DFT results

According to r²SCAN, SrVTeO6 (space group P312, No. 149) has a net moment of 0.0 μB per atom. According to r²SCAN, ScCoPdZn (space group F-43m, No. 216) has a net moment of 0.0 μB per atom. According to MGGAC, Ca2IrInO6 (space group C2/m) has a net moment of 0.2 μB per atom. According to PBEsol, GaTaO4 (space group I41/a, No. 88) has a net moment of 0.0 μB per atom. According to r²SCAN, CsNiRhCl6 (space group P-31m, No. 162) (+4.5% shear strain between [11-20] and [1-100]) has a net moment of 0.2 μB per atom. According to r²SCAN, Mn2Co3IrGa2 (space group P-4m2, No. 115) has a net moment of 1.1 μB per atom. At the r²SCAN+U level, Ba3MnPu2O9 (space group P-3m1, No. 164) shows a net moment of 0.0 μB per atom. According to r²SCAN+U, VO(BO3) (space group P3) has a net moment of 0.0 μB per atom. At the HSE06 level, Fe2Ir3 (space group C2/m) (spins up-up-down) shows a net moment of 0.5 μB per atom. According to r²SCAN, Pb4Rh6O19 (space group I23, No. 197) (remark: the magnetic order is undecided) has a net moment of 0.0 μB per atom. At the r²SCAN+rVV10 level, Y3NiSn3 (space group C2/m, No. 12) shows a net moment of 0.0 μB per atom. At the r²SCAN-L level, ordered Mn2FeIn0.5Ga0.5 (space group Pmmm, No. 47) shows a net moment of 1.7 μB per atom.